DFT results

Calculations on a neutral tungsten-site vacancy in hexagonal ordered W₀.₂₅Mo₀.₇₅S₂ (P6̄m2) (W-rich) with r²SCAN+rVV10 yield an unrelaxed defect formation energy of 7.04 eV and a change in total magnetic moment of 0.0 μ_B.
With r²SCAN, we obtain for a neutral copper-site vacancy in η2-AlCu (site 4i at 0.11 0 0.45, Cu-rich) an unrelaxed defect formation energy of 1.03 eV and a change in total magnetic moment of 0.0 μ_B.
With r²SCAN+rVV10, we obtain for a neutral Te vacancy in tetradymite-type Bi2Te2Se (R-3m) (Te-rich) an unrelaxed defect formation energy of 2.03 eV and a change in total magnetic moment of 0.0 μ_B.
With r²SCAN, we obtain for a neutral yttrium-site vacancy in ThCr2Si2-type Ir₂Si₂Y (Y-rich) an unrelaxed defect formation energy of 4.42 eV and a change in total magnetic moment of 0.0 μ_B.